First-principles data

| crystal | space group | functional | permittivity at 633 nm (ε1) | permittivity at 633 nm (ε2) |
|---|---|---|---|---|
| ScTaFeRu | F-43m | r²SCAN | 13 | 23 |